Calculations on CaFePN (P4/nmm, no. 129) with r2SCAN yield an energy above hull of 0.0 meV/atom, a cohesive energy of 4.75 eV/atom, a states at Fermi level of 0.30 per eV per atom, an unenhanced Sommerfeld coefficient of 2.88 mJ/(mol K²) and a density of 4.35 g/cm³.
With r2SCAN, we obtain for Zr3PdIn4 (P4/mmm, no. 123) an energy above hull of 41 meV/atom, a cohesive energy of 4.32 eV/atom, a states at Fermi level of 0.45 per eV per atom, an unenhanced Sommerfeld coefficient of 8.40 mJ/(mol K²) and a density of 8.37 g/cm³.
Calculations on ScPt2Sn (P6_3/mmc, no. 194) with r2SCAN yield an energy above hull of 16 meV/atom, a cohesive energy of 5.67 eV/atom, a states at Fermi level of 0.40 per eV per atom, an unenhanced Sommerfeld coefficient of 3.76 mJ/(mol K²), a density of 12.33 g/cm³ and a formation energy with spin-orbit coupling of -0.985 eV/atom.
Calculations on NaGeTaO5 (C2/c, no. 15) with r2SCAN yield an isochoric heat capacity (50 K) of 28.8 J/(mol K), an isochoric heat capacity (100 K) of 69.6 J/(mol K), an isochoric heat capacity (200 K) of 122.4 J/(mol K), an isochoric heat capacity (298 K) of 150.4 J/(mol K), an isochoric heat capacity (600 K) of 183.2 J/(mol K) and an isochoric heat capacity (1000 K) of 192.8 J/(mol K).
Calculations on Zr2TaVGe2 (Immm, no. 71) with PBEsol+DMFT yield an electronic heat capacity coefficient γ of 8.502 mJ/(mol K²).
Calculations on Mn4Ga11 (P-1, no. 2) with r2SCAN yield an energy above hull of 73 meV/atom, a cohesive energy of 3.03 eV/atom, a states at Fermi level of 0.34 per eV per atom, an unenhanced Sommerfeld coefficient of 12.2 mJ/(mol K²) and a density of 7.10 g/cm³.
With PBEsol+DMFT, we obtain for TaW3Co8 (P-4m2, no. 115) an electronic heat capacity coefficient γ of 72.34 mJ/(mol K²).
Calculations on V4WC4N (R-3m, no. 166) with PBEsol+DMFT yield an electronic heat capacity coefficient γ of 14.85 mJ/(mol K²).
Calculations on Fe2CoMn3 (P2/m) (at 4 GPa) with PBEsol+DMFT yield an electronic heat capacity coefficient γ of 37.200 mJ/(mol K²).
Calculations on Y2Cr4Ge3C3 (C2/c, no. 15) with r2SCAN yield an energy above hull of 28 meV/atom, a cohesive energy of 5.04 eV/atom, a states at Fermi level of 0.19 per eV per atom, an unenhanced Sommerfeld coefficient of 5.4 mJ/(mol K²) and a density of 6.44 g/cm³.
Calculations on WV2C2 (R-3m, no. 166) with PBEsol+DMFT yield an electronic heat capacity coefficient γ of 11.510 mJ/(mol K²).
Calculations on RbBr2Cl4 (I-42d, no. 122) with r2SCAN+rVV10 yield an energy above hull of 48 meV/atom, a cohesive energy of 2.04 eV/atom, a states at Fermi level of 0.25 per eV per atom, an unenhanced Sommerfeld coefficient of 4.13 mJ/(mol K²) and a density of 3.05 g/cm³.
With r2SCAN, we obtain for MgFe6As4 (P-6m2, no. 187) an energy above hull of 104 meV/atom, a cohesive energy of 3.83 eV/atom, a states at Fermi level of 0.51 per eV per atom, an unenhanced Sommerfeld coefficient of 13.2 mJ/(mol K²) and a density of 6.97 g/cm³.
With r2SCAN, we obtain for ZrNi2P2 (I4/mmm, no. 139) an energy above hull of 101 meV/atom, a cohesive energy of 5.26 eV/atom, a states at Fermi level of 0.30 per eV per atom, an unenhanced Sommerfeld coefficient of 3.60 mJ/(mol K²) and a density of 6.97 g/cm³.
Calculations on PdCu5Ge2 (Pbam, no. 55) with r2SCAN yield an energy above hull of 61 meV/atom, a cohesive energy of 3.96 eV/atom, a states at Fermi level of 0.33 per eV per atom, an unenhanced Sommerfeld coefficient of 6.16 mJ/(mol K²) and a density of 9.22 g/cm³.
With PBEsol+DMFT, we obtain for Ti3Cu4 (I4/mmm, no. 139) (+1% biaxial strain in the (001) plane) an electronic heat capacity coefficient γ of 15.589 mJ/(mol K²).
With r2SCAN+rVV10, we obtain for RbK2Te3 (Cmcm, no. 63) an energy above hull of 77 meV/atom, a cohesive energy of 2.64 eV/atom, a states at Fermi level of 0.28 per eV per atom, an unenhanced Sommerfeld coefficient of 3.90 mJ/(mol K²), a density of 3.50 g/cm³ and a formation energy with spin-orbit coupling of -0.939 eV/atom.
Calculations on Zn3Al24O40 (Cm) with r2SCAN yield an energy above hull of 78 meV/atom, a cohesive energy of 6.10 eV/atom, a states at Fermi level of 0.14 per eV per atom, an unenhanced Sommerfeld coefficient of 21.4 mJ/(mol K²) and a density of 3.92 g/cm³.
With PBEsol, we obtain for Cu3In (Pm-3m) a lowest optical phonon at the zone centre (negative if imaginary) of 110.9 cm⁻¹, a mean linear thermal expansion coefficient at 300 K of 18.45 10⁻⁶/K, a mean Grüneisen parameter at 300 K of 2.476, a heat capacity at constant pressure at 300 K of 100.72 J/(mol K) and an entropy at 298.15 K of 151.80 J/(mol K).
Calculations on BaY2F8 (C2/m, no. 12) with r2SCAN yield a vibrational entropy (50 K) of 21 J/(mol K), a vibrational entropy (100 K) of 76 J/(mol K), a vibrational entropy (200 K) of 190 J/(mol K), a vibrational entropy (298 K) of 280 J/(mol K), a vibrational entropy (600 K) of 459 J/(mol K) and a vibrational entropy (1000 K) of 596 J/(mol K).
With r2SCAN+U, we obtain for Ag4CuPd3O8 (C2/m, no. 12) an energy above hull of 62 meV/atom, a states at Fermi level of 0.37 per eV per atom, an unenhanced Sommerfeld coefficient of 14.1 mJ/(mol K²) and a density of 7.47 g/cm³.
With r2SCAN, we obtain for Lu5Sn3O (I4/mcm, no. 140) an energy above hull of 0.0 meV/atom, a cohesive energy of 5.13 eV/atom, a states at Fermi level of 0.39 per eV per atom, an unenhanced Sommerfeld coefficient of 8.28 mJ/(mol K²), a density of 9.67 g/cm³ and a formation energy with spin-orbit coupling of -1.325 eV/atom.
Calculations on the Ir4CoAl5 (101) surface (P4/mmm, no. 123) (11.6 Å film) with PBEsol+DMFT yield an electronic heat capacity coefficient γ of 10.06 mJ/(mol K²).
With PBEsol+DMFT, we obtain for Ti (P6/mmm) an electronic heat capacity coefficient γ of 2.273 mJ/(mol K²). In the lab, Ti (hcp, P63/mmc) shows a Sommerfeld coefficient of 3.32 mJ/(mol K²).
Calculations on brookite TiO2 (Pbca) with r2SCAN yield an isochoric heat capacity (50 K) of 4.5 J/(mol K), an isochoric heat capacity (100 K) of 18.0 J/(mol K), an isochoric heat capacity (200 K) of 42.0 J/(mol K), an isochoric heat capacity (298 K) of 55.2 J/(mol K), an isochoric heat capacity (600 K) of 68.7 J/(mol K) and an isochoric heat capacity (1000 K) of 72.6 J/(mol K). As measured, TiO2 (Pbca) has a heat capacity of 53.7 J/(mol K) (brookite, 292 to 322 K).
Calculations on Y5RhAu4 (P4/mmm, no. 123) with r2SCAN yield an energy above hull of 39 meV/atom, a cohesive energy of 4.87 eV/atom, a states at Fermi level of 0.53 per eV per atom, an unenhanced Sommerfeld coefficient of 12.4 mJ/(mol K²), a density of 9.89 g/cm³ and a formation energy with spin-orbit coupling of -0.922 eV/atom.
With r2SCAN, we obtain for Np(P2S6)2 (I41/a) a vibrational entropy (50 K) of 66 J/(mol K), a vibrational entropy (100 K) of 170 J/(mol K), a vibrational entropy (200 K) of 345 J/(mol K), a vibrational entropy (298 K) of 478 J/(mol K), a vibrational entropy (600 K) of 745 J/(mol K) and a vibrational entropy (1000 K) of 955 J/(mol K).
Calculations on Sr2CdRuO6 (C2/m) with r2SCAN yield an energy above hull of 21 meV/atom, a cohesive energy of 4.78 eV/atom, a states at Fermi level of 0.56 per eV per atom, an unenhanced Sommerfeld coefficient of 13.2 mJ/(mol K²) and a density of 5.99 g/cm³.
Calculations on CaMg2MnS4 (I4/mmm, no. 139) with r2SCAN yield an isochoric heat capacity (50 K) of 38.4 J/(mol K), an isochoric heat capacity (100 K) of 108.0 J/(mol K), an isochoric heat capacity (200 K) of 166.4 J/(mol K), an isochoric heat capacity (298 K) of 183.2 J/(mol K), an isochoric heat capacity (600 K) of 195.2 J/(mol K) and an isochoric heat capacity (1000 K) of 197.6 J/(mol K).
With PBEsol+DMFT, we obtain for a two-dimensional crystal of Ni2SnTe2 (two layers, turned 180°, Te over Ni) an electronic heat capacity coefficient γ of 7.360 mJ/(mol K²).
Calculations on MnGa2 (P4/mmm, no. 123) with r2SCAN yield an energy above hull of 19 meV/atom, a cohesive energy of 3.13 eV/atom, a states at Fermi level of 0.50 per eV per atom, an unenhanced Sommerfeld coefficient of 3.54 mJ/(mol K²) and a density of 6.60 g/cm³.
Calculations on Zn3Al4 (C2/m, no. 12) with r2SCAN yield an energy above hull of 70 meV/atom, a cohesive energy of 2.61 eV/atom, a states at Fermi level of 0.35 per eV per atom, an unenhanced Sommerfeld coefficient of 5.67 mJ/(mol K²) and a density of 4.58 g/cm³.